When Nb on Si's site in amorphous Si3N4 (mean over sites, Fermi level at the valence band's top, against bcc Nb and Si) is calculated with r²SCAN (remark: the same calculation in HSE06 failed its lab check in oxides; a learned potential made the glass), the formation energy of the +1 charge state is 0.19 eV, the formation energy of the 0 charge state is 1.59 eV and the formation energy of the -1 charge state is 3.58 eV.

We ran r²SCAN on Ta5Ga (Cmmm) and found that its bandwidth of hyperbolic dispersion is 0.00 eV and its mean ε2 over 800–2500 nm (interband only, no Drude term) is 47.

When Cs2AgCeBr6 (Fm-3m) is calculated with HSE, the calculated band gap is 4.7 eV.

When NiSbBO5 (C2/c) is calculated with r2SCAN+U, the B 2p orbital occupancy per atom is 1.0, the barycentre of the filled part of the B 2p band referenced to the valence band edge E_v is -5.40 eV, the O 2p orbital occupancy per atom is 5.0 and the barycentre of the filled part of the O 2p band referenced to the valence band edge E_v is -3.09 eV.

When Cu2TeSe (R3m) is calculated with r²SCAN, the density of states at the Fermi level is 0.80 per eV per atom.

When AgRhBr4 (C2/m) is calculated with HSE, the calculated band gap is 1.4 eV.

We ran r²SCAN on MgAs2Se4 (C2/m) and found that its Pugh's ratio B/G is 1.55, its compressional wave velocity is 3.38 km s⁻¹, its transverse sound velocity is 1.99 km s⁻¹, its mean acoustic wave velocity is 2.21 km s⁻¹, its T_Debye is 229 K and its minimum phonon thermal conductivity is 0.50 W m-1 K-1.

We ran r2SCAN+rVV10 on K3AcPu2S6 (C2/m) and found that its N_v at 300 K is 1.9e+20 per cm³, its ΔE to next VB (same spin) is 0.00 eV and its energy offset to the valence-band maximum of the other spin channel is 1.71 eV.

We ran r2SCAN+rVV10 and r2SCAN on AgAlGeSe4 (I-4) (remark: signs depend on the cell's orientation) and found that its piezoelectric polarisation per unit strain, e14 is 0.15 C/m2, its piezoelectric polarisation per unit strain, e15 is -0.04 C/m2, its piezoelectric polarisation per unit strain, e31 is 0.00 C/m2 and its piezoelectric polarisation per unit strain, e36 is 0.11 C/m2.

We ran r²SCAN on Ti3Al7 (C2/m) and found that its elastic modulus c11 is 233 GPa, its elastic modulus c12 is 65.1 GPa, its elastic modulus c13 is 46.3 GPa, its elastic modulus c22 is 214 GPa, its elastic modulus c23 is 74.5 GPa and its elastic modulus c33 is 234 GPa.

We ran r²SCAN on RuIrCu (P4/nmm) and found that its bulk modulus K is 263 GPa.

When BaFe2(PO4)2 (P1) (T = 300 K) is calculated with r2SCAN+U, the median velocity of phonons carrying heat along the best-conducting direction is 2.1 km s⁻¹ and the median τ_ph (heat carriers, highest-κ direction) is 4.4 ps.

We ran r²SCAN on Pt3Ge2Si2 (C2/m) and found that its elastic modulus c46 is -20.5 GPa.

When PbGeBr4 (P2/m) is calculated with PET-OMat-S (machine-learned potential) (remark: doubtful: it includes the strain energy of another functional's geometry), the energy relative to the C2 phase is 7.64 meV atom⁻¹.

When KAlF4 (P21/m) is calculated with r²SCAN, the K rms displacement from equilibrium along a, ⟨u_a²⟩^(1/2), at 298 K is 0.143 Å, the rms displacement of K along the b axis at 298 K is 0.108 Å, the rms displacement of K along c at 298 K is 0.119 Å, the Al rms displacement from equilibrium along a, ⟨u_a²⟩^(1/2), at 298 K is 0.090 Å, the rms displacement of Al along the b axis at 298 K is 0.069 Å and the rms displacement of Al along c at 298 K is 0.078 Å.

We ran PBEsol, for the best-conducting or the mean polarisation on Al3Se4 (P-43m) (wavelength: 633, thickness: 10) and found that its energy of the lowest-lying plasmon mode for the most conducting or the mean polarization is 1.70 eV.

We ran HSE on Ga2AlPSb2 (I-4m2) and found that its calculated band gap is 0.0 eV.

We ran r²SCAN on SrCrNiAs2 (I-4m2) and found that its CIE 1976 lightness is 69, its CIE 1976 a* coordinate is -2, its colour coordinate b* is 2 and its CIE 1976 a,b chroma is 3.

We ran HSE on the Fe interstitial in beta-gallium oxide (C2/m) (remark: further charges may be stable) and found that its reorganisation energy λ for electron capture by a centre of charge +3 is 1.19 eV, its mean phonon energy of the q → q − 1 electron-capture transition with q = +3 is 72 meV, its lower-bound estimate of the Huang–Rhys parameter S for electron trapping in charge state +3 is 16.6 and its FWHM at 300 K of the luminescence from electron capture by a centre of charge +3 is 0.73 eV.

We ran r2SCAN+rVV10 on BaSr2SnO (P4/mmm) and found that its calculated band gap including spin-orbit coupling is 0.00 eV.

We ran r2SCAN+U on AlMoO4 (Cmmm) (T = 600 K) and found that its phonon frequency below which 50% of the heat is carried for a grain size of 100 nm is 157 cm-1 and its phonon frequency below which 90% of the heat is carried for a grain size of 100 nm is 384 cm-1.

We ran r2SCAN+rVV10 shifted to the HSE06 gap on CsAgNpSe3 (Cmcm) and found that its zero-frequency electronic refractive index is 2.51, its electronic dielectric constant is 6.32, its real part of the complex refractive index at 589 nm is 3.18, its long-wavelength birefringence is 0.340, its Δn at 589 nm is 1.326 and its lowest photon energy with direct absorption coefficient α_dir ≥ 1 μm⁻¹ is 1.83 eV.

We ran r²SCAN on Zn4TlP3 (R-3m) and found that its zz component of the Tl electric-field-gradient tensor in its principal axis system is -6.48 ×10²¹ V/m² and its asymmetry parameter of the electric field gradient at Tl is 0.00.

We ran r2SCAN+rVV10 shifted to the HSE06 gap on C14H14BrNO4 (P2_1) and found that its lowest photon energy with direct absorption coefficient α_dir ≥ 1 μm⁻¹ is 3.49 eV, its calculated E_onset − E_g is 0.04 eV, its lowest photon energy with direct absorption coefficient α_dir ≥ 10 μm⁻¹ is 5.04 eV, its direct absorption coefficient at 589 nm is 0.00 per μm and its limiting efficiency of a 0.5-micrometre-thick solar cell based on the direct absorption spectrum is 0.5 %.